Task: estimate the HSE result for Ge (Cmcm).
Answer: cell volume (24 atoms) 594.3 Å³

Q: What does GGA-PBE give for RhPtZn2 (Fm-3m)?
A: The unit-cell volume is 225.3 Å³ and the number of atoms in the cell is 16.

Q: What does SOGGA give for FrAgSnF6 (P312)?
A: The unit cell volume (9 atoms) is 197.3 Å³.

Q: What does HSE give for ScLaSe3 (P21/m)?
A: The cell volume V is 273.3 Å³ and the number of atoms in the cell is 10.

Task: estimate the GGA-PBEsol result for Mg2TeSe (P-4m2).
Answer: volume of the conventional unit cell (4 atoms) 118.3 Å³

Q: What does r²SCAN give for LaPt5 (P6/mmm)?
A: The unit cell volume is 112.2 Å³ and the number of atoms in the cell is 6.

Task: estimate the GGA-PBE result for Al3GaBAs5 (R3m).
Answer: unit cell volume (hexagonal axes) 659.6 Å³, number of formula units Z 3 and volume per atom 21.99 Å³

Q: What does PET-OMAD-S (machine-learned potential) give for Ba5Mg4Ga (P4/mmm)?
A: The unit cell volume (Z = 1) is 375.1 Å³ and the volume per atom is 37.51 Å³.

Q: What does SevenNet-l3i5 (machine-learned potential) give for tantalum phosphide (TaP) (P-6m2)?
A: The cell volume V is 31.92 Å³ and the number of atoms in the cell is 2.

Q: What does GGA-PBE give for LuTaSe4 (P-4m2)?
A: The volume of the conventional unit cell is 145.4 Å³ and the number of atoms in the cell is 6.

Q: What does HISS give for hexagonal Mn3Ge (P63/mmc) (remark: doubtful)?
A: The conventional cell volume is 137.6 Å³ and the number of formula units Z is 2.

Task: estimate the r²SCAN result for BaCuZn2Ga (Imm2).
Answer: unit cell volume (10 atoms) 212.4 Å³

Q: What does PET-OMat-S (machine-learned potential) give for RbPbI2Br (P4/mmm)?
A: The cell volume (5 atoms) is 243.7 Å³ and the volume per atom is 48.73 Å³.

Task: estimate the GGA-PBEsol result for Pb6ZnTe7 (I4/mmm).
Answer: cell volume 899.1 Å³ and number of atoms in the cell 28

Q: What does SCAN+rVV10 give for lead titanate (PbTiO3) (P21/m)?
A: The unit cell volume is 135.7 Å³ and the number of atoms in the cell is 10.

Q: What does PET-MAD-S 1.6 (machine-learned potential) give for omega-zirconium?
A: The conventional cell volume is 69.71 Å³ and the number of atoms in the cell is 3.

Task: estimate the GGA-PBEsol result for In2PAs (I-42d).
Answer: unit cell volume 426.7 Å³ and number of formula units Z 4

Q: What does BLYP give for AuOH (Fddd)?
A: The unit-cell volume is 580.6 Å³ and the number of atoms in the cell is 48.

Q: What does r²SCAN give for rhombohedral sodium azide?
A: The conventional cell volume (hexagonal axes) is 170.3 Å³, the number of formula units Z is 3 and the volume per atom is 14.19 Å³.

Q: What does HSE give for Rb2CaMgSb2 (Ima2)?
A: The cell volume V is 1809 Å³ and the number of atoms in the cell is 48.

Task: estimate the GGA-PBEsol result for CuRh2Se4 (Fd-3m).
Answer: unit cell volume 1070 Å³ and number of atoms in the cell 56

Task: estimate the r²SCAN result for BaPdAs (P63/mmc).
Answer: volume of the unit cell (Z = 2) 157.2 Å³

Task: estimate the r²SCAN result for BaCuIrS3 (Cmcm).
Answer: volume of the conventional unit cell 471.8 Å³ and number of formula units Z 4

Task: estimate the MACE-MPA-0 (machine-learned potential) result for Pb2SbTaO6 (P4/mmm).
Answer: unit cell volume 148.4 Å³ and number of atoms in the cell 10

Task: estimate the r²SCAN+rVV10 result for Be6As2Se3 (I-4m2).
Answer: unit-cell volume (22 atoms) 350.9 Å³

Q: What does AM05 give for Ba2PbBr3I3 (P-62m)?
A: The unit cell volume is 315.5 Å³ and the number of formula units Z is 1.

Task: estimate the r²SCAN result for LaAlN2 (C2/c).
Answer: cell volume V 253.0 Å³, number of atoms in the cell 16 and volume per atom 15.81 Å³

Task: estimate the GGA-PBEsol result for LiWO3 (R-3c).
Answer: conventional cell volume (hexagonal axes, 30 atoms) 312.3 Å³ and volume per atom 10.41 Å³

Q: What does MACE-MPA-0 (machine-learned potential) give for Mg4IrCuIn2 (P-6m2)?
A: The unit cell volume (Z = 1) is 158.7 Å³.

Task: estimate the rev-vdW-DF2 result for As4S4TeSe (Imm2).
Answer: unit cell volume 526.4 Å³ and number of atoms in the cell 20

Task: estimate the r²SCAN+U+rVV10 result for CsCrO2 (Pna21).
Answer: conventional cell volume 291.0 Å³, number of formula units Z 4 and volume per atom 18.19 Å³

Task: estimate the GGA-PBE result for cubic Laves phase NbCo2.
Answer: conventional cell volume 303.2 Å³ and number of formula units Z 8